First-principles data

compound  symmetry  system  theory  remark  result  experimental value
YbTcSi$_{2}$O$_{7}$  C2  -  r2SCAN  -  V$_{zz}$(Tc) 3.38 ×10²¹ V/m²; Tc quadrupolar asymmetry parameter η$_{Q}$ 0.14; magnitude of the Tc quadrupole coupling constant 10.5 MHz; highest Tc NQR frequency 1.75 MHz; V$_{zz}$(Si) 2.10 ×10²¹ V/m²; Si quadrupolar asymmetry parameter η$_{Q}$ 0.88  -
CaAl$_{2}$Te$_{4}$  P4/nbm  hole transport  r2SCAN + spin-orbit coupling  -  900 K Seebeck coefficient when doped to 1e+18 carriers per cubic centimeter 681 μV K⁻¹; 900 K Seebeck coefficient when doped to 1e+19 carriers per cubic centimeter 483 μV K⁻¹; 900 K Seebeck coefficient when doped to 1e+20 carriers per cubic centimeter 288 μV K⁻¹; 900 K Seebeck coefficient when doped to 1e+21 carriers per cubic centimeter 118 μV K⁻¹  -
YRhZn11  C2/m  -  r2SCAN  -  compression modulus 103 GPa  -
MgCdSeTe  Cc  -  PET-MAD-S 1.6 (machine-learned potential)  -  ΔH$_{f}$ -0.97 eV/atom  -
PdCu2Zn  P4/mmm  -  r2SCAN  -  magnitude of the Cu quadrupole coupling constant 18.9 MHz; highest Cu NQR frequency 10.1 MHz; V$_{zz}$(Zn) 2.67 ×10²¹ V/m²; Zn quadrupolar asymmetry parameter η$_{Q}$ 0.00; magnitude of the Zn quadrupole coupling constant 7.89 MHz; highest Zn NQR frequency 2.37 MHz  -
InSnMoO$_{6}$  P4$_{2}$nm  -  r2SCAN+U  -  m$_{e}$* (∥ ab) 1.6 m0; electron mass parallel to the c-axis 26 m0  -
Cs$_{2}$CaCdAs$_{2}$  P$\bar{4}$m2  -  r2SCAN  -  r²SCAN bandgap excluding SOC 1.21 eV  -
a-(ZrO$_{2}$)$_{0.667}$(La$_{2}$O$_{3}$)$_{0.235}$(BaO)$_{0.099}$  -  -  r2SCAN+rVV10  a learned potential made the glass  mean Born effective charge (BEC) on barium atoms 2.82 e; mean Born effective charge (BEC) on lanthanum atoms 4.19 e; mean Born effective charge (BEC) on oxygen atoms -2.58 e; mean Born effective charge (BEC) on zirconium atoms 4.93 e  -
AgMg(110) on ThO2(111) (fluorite structure)  -  -  r2SCAN+rVV10  -  film–substrate separation 2.32 Å  -
GaAl$_{3}$N$_{2}$Sb$_{2}$  Pm  -  rev-vdW-DF2  -  ΔH$_{f}$ -0.39 eV/atom  -
K$_{3}$In$_{2}$Bi$_{2}$  Immm  -  r2SCAN+rVV10  -  free-carrier plasma frequency 1.77 eV; Fermi-surface rms average of v$_{F}$ 4.48 ×10⁵ m/s; resistivity–mean free path product (ρλ) 73.7 ×10⁻¹⁶ Ω m²; smallest principal plasma frequency 0.82 eV; largest principal value of ω$_{p}$ 2.36 eV; best-axis ρλ 37.2 ×10⁻¹⁶ Ω m²  -
TaRu2Al  Fm-3m  on the lattice of TaCo2Al  PBEsol  -  lowest Γ-point phonon frequency excluding acoustic modes (imaginary reported as negative) 224.7 1/cm  -
RbO$_{2}$F$_{2}$  C2/m  (100) surface, 6.7 Å thick film  r2SCAN  doubtful: it includes the strain energy of another functional's geometry  surface energy σ 0.03 J/m^2  -
La$_{2}$SnSe  I4$_{1}$/amd  -  r2SCAN+rVV10  -  nearest-neighbour La–Se distance 3.12 Å; nearest-neighbour La–Sn distance 3.17 Å  -
MnNiPtAl  I$\bar{4}$m2  -  r2SCAN  -  Mn 3d partial density of states at the Fermi level per eV per Mn atom 0.23; Ni 3d partial density of states at the Fermi level per eV per Ni atom 0.30; Pt 5d partial density of states at the Fermi level per eV per Pt atom 0.17; Al 3p partial density of states at the Fermi level per eV per Al atom 0.29  -
SbTeSe  C2/m  -  r2SCAN+rVV10  -  nearest-neighbour Sb–Se distance 2.56 Å; closest Te–Te contact distance 2.80 Å  -
La$_{2}$GaSi$_{3}$  C2  -  HSE06  -  cell volume per atom 21.9 Å³ per atom  -
Cd$_{5}$BeS$_{4}$Se$_{2}$  Pmm2  -  r2SCAN  -  lowest Γ-point phonon frequency excluding acoustic modes (imaginary reported as negative) 33.51 1/cm; relative permittivity ε$_{r}$ (electronic contribution, averaged over directions) 5.733; directionally averaged long-wavelength refractive index 2.394  -
Pd6TeO8  Fm-3m  (111) surface  r2SCAN+rVV10  -  surface energy σ 1.12 J/m^2  -
SrCa$_{2}$Zr$_{3}$N$_{6}$  C2/m  -  HSE03  -  calculated energy band gap 1.16 eV  -
NH4Zr2(PO4)3  R3c  -  r2SCAN  -  energy above the convex hull 0.0 meV per atom; cohesive energy 5.57 eV/atom; theoretical density 3.01 g/cm^3  -
SrAu4  C2/m  -  r2SCAN  -  n(Au 5d) per atom summed over filled states 9.8; centroid of the occupied Au 5d PDOS (E$_{F}$ = 0) -4.11 eV  -
V$_{2}$NiAu  P4/mmm  -  r2SCAN  -  largest on-site spin moment (sphere-integrated) 1.33 Bohr magnetons; mean spin-splitting energy over the uppermost 1 eV of the occupied bands 0.045 eV; average spin splitting in the lowest 1 eV of unoccupied states 0.039 eV  -
Ca$_{4}$GdO(BO$_{3}$)$_{3}$  Cm  -  HSE06  -  calculated minimum vertical gap between the valence and conduction bands 6.12 eV; theoretical density 3.74 g/cm^3; energy relative to competing phases -7 meV per atom  density 3.736 g/cm³ (single crystal, calculated from X-ray cell)